Computed values

Zn4Sn2SeS3Cl8 [P2/c], gap: HSE06, wavelength: 589, thickness: 500 by r²SCAN with spin-orbit coupling, by independent particles and with the shift to HSE06's gap -> spread of the absorption onset energy E_onset between polarisations (with SOC) 1.21 eV, optical absorption coefficient at 589 nm including spin-orbit coupling 0 per μm, upper limit of solar power conversion efficiency (PCE) for a 500 nm film with SOC included 6.8 %, independent-particle electronic dielectric constant ε_∞ with SOC 4.07